Simulation summary

## CaVN<sub>2</sub> (P2<sub>1</sub>/m, No. 11)
r2SCAN meta-GGA results
unit cell volume: 99.92 Å³
number of formula units Z: 2

## AgAl<sub>3</sub>As<sub>2</sub>Se<sub>2</sub> (P-4m2, No. 115)
r²SCAN+SOC results
unit-cell volume (Z = 1): 190.3 Å³

## Au (gold)
LAK results
unit cell volume (4 atoms): 77.15 Å³

## Ir<sub>2</sub>PtNiGe<sub>4</sub> (Pm, No. 6)
DFT (PBEsol) results
conventional cell volume (8 atoms): 121.2 Å³

## MnFeSn<sub>4</sub> (I4/mcm, No. 140)
r2SCAN meta-GGA results
volume of the conventional unit cell (Z = 4): 493.9 Å³
volume per atom: 20.58 Å³

## B2AsSb (R3m)
r2SCAN meta-GGA results
conventional cell volume (hexagonal axes, 12 atoms): 191.4 Å³
volume per atom: 15.95 Å³

## Hg<sub>5</sub>S<sub>4</sub>Te (I-4m2, No. 119)
SevenNet-0 (machine-learned potential) results
unit cell volume: 578.2 Å³
number of formula units Z: 2

## TcSi (P2<sub>1</sub>3, No. 198)
r2SCAN meta-GGA results
unit cell volume (8 atoms): 106.8 Å³

## Y12InSn3 (P4/mmm)
DFT (PBEsol) results
unit cell volume (16 atoms): 431.1 Å³

## tetragonal Cs₂ThBr₅I (I4mm)
r2SCAN meta-GGA results
conventional cell volume: 760.6 Å³
number of formula units Z: 2

## K<sub>2</sub>AuInCl<sub>6</sub> (Fm-3m, No. 225)
DFT (PBEsol) results
unit-cell volume (40 atoms): 1088 Å³

## SrAlSiP<sub>3</sub> (P2<sub>1</sub>, No. 4)
r2SCAN meta-GGA results
unit-cell volume: 280.6 Å³
number of formula units Z: 2

## La<sub>2</sub>AuGe (Fm-3m, No. 225)
r2SCAN meta-GGA results
unit cell volume (16 atoms): 430.0 Å³

## B2 ScAl (Pm-3m, No. 221)
rev-vdW-DF2 results
volume of the conventional unit cell (Z = 1): 38.19 Å³

## VGaGe (P3<sub>1</sub>12, No. 151)
DFT (PBEsol) results
volume of the conventional unit cell (9 atoms): 128.9 Å³

## GaBAs2 (P3m1)
SCAN results
unit cell volume: 71.71 Å³
number of formula units Z: 1

## CSi<sub>5</sub> (R32, No. 155)
N12 results
conventional cell volume (hexagonal axes): 550.6 Å³
number of atoms in the cell: 36

## InGaSe<sub>2</sub> (Cc, No. 9)
SevenNet-l3i5 (machine-learned potential) results
unit cell volume: 454.2 Å³
number of atoms in the cell: 16
volume per atom: 28.39 Å³

## titanite-type CaGe<sub>2</sub>O<sub>5</sub> (C2/c, No. 15)
MS1 results
conventional cell volume: 370.0 Å³
number of formula units Z: 4

## Zr<sub>12</sub>AlIn<sub>5</sub>N<sub>6</sub> (P-62m, No. 189)
PET-OMat-S (machine-learned potential) results
cell volume (Z = 1): 420.1 Å³
volume per atom: 17.50 Å³

## Ti6Sn2O (P-3m1)
r2SCAN meta-GGA results
unit-cell volume (9 atoms): 144.7 Å³

## Ga<sub>2</sub>B<sub>2</sub>N<sub>2</sub>SbAs (Cm, No. 8)
PET-OMat-S (machine-learned potential) results
volume of the conventional unit cell (16 atoms): 229.3 Å³

## tetragonal lanthanum vanadate
LDA+U results
volume of the conventional unit cell: 351.5 Å³
number of formula units Z: 4

## hexagonal CsSmO₂ (P6₃/mmc)
DFT (PBE) results
conventional cell volume (8 atoms): 159.4 Å³
volume per atom: 19.93 Å³